* 3C-SiC, 2 GPa: DFT-PBE isotropically averaged linear thermal expansion coefficient (TEC) at 300 K 2.369 ×10⁻⁶ K⁻¹, heat-capacity-weighted average of the mode Grüneisen parameters at 300 K 0.719, Cp (300 K) 27.34 J/(mol K), entropy S at T = 298.15 K 17.080 J/(mol K) [measured: SiC (phase not stated) at ambient pressure: Grüneisen parameter = 0.76 (high-temperature value, thermal expansion); SiC (β (3C), F-43m) at ambient pressure: heat capacity = 26.8 J/(mol K) (single crystal); SiC (β, F-43m) at ambient pressure: linear thermal expansion coefficient = 4 10⁻⁶/K (polycrystal, 293 to 1273 K, CVD, theoretically dense); SiC (β, cubic, F-43m) at ambient pressure: standard entropy = 16.6 J/(mol K)]
* ZnSe: DFT-PBEsol isotropically averaged linear thermal expansion coefficient (TEC) at 300 K 7.315 ×10⁻⁶ K⁻¹, heat-capacity-weighted average of the mode Grüneisen parameters at 300 K 0.821, Cp (300 K) 47.54 J/(mol K), entropy S at T = 298.15 K 72.32 J/(mol K) [measured: linear thermal expansion coefficient = 7.6 10⁻⁶/K (zincblende), Grüneisen parameter = 0.75 (high-temperature value, thermal expansion), heat capacity = 48 J/(mol K) (polycrystal, 298 K), standard entropy = 68.1 J/(mol K) (α, 298.15 K, Knudsen effusion)]
* NaHF2 (I4/mcm): DFT-PBEsol (remark: doubtful) isotropically averaged linear thermal expansion coefficient (TEC) at 300 K 53.75 ×10⁻⁶ K⁻¹, in-plane (⊥ c) coefficient of linear thermal expansion at 300 K 41.95 ×10⁻⁶ K⁻¹, linear thermal expansivity along c at 300 K 77.36 ×10⁻⁶ K⁻¹, heat-capacity-weighted average of the mode Grüneisen parameters at 300 K 2.101, Cp (300 K) 75.80 J/(mol K), entropy S at T = 298.15 K 90.36 J/(mol K) [measured: NaHF2 (R-3m): heat capacity = 75 J/(mol K) (298 K), standard entropy = 90.9 J/(mol K) (298 K)]
* CaLa (P4/mmm): DFT (LDA) isotropically averaged linear thermal expansion coefficient (TEC) at 300 K 3.256 ×10⁻⁶ K⁻¹, heat-capacity-weighted average of the mode Grüneisen parameters at 300 K 0.211, Cp (300 K) 51.22 J/(mol K), entropy S at T = 298.15 K 103.56 J/(mol K)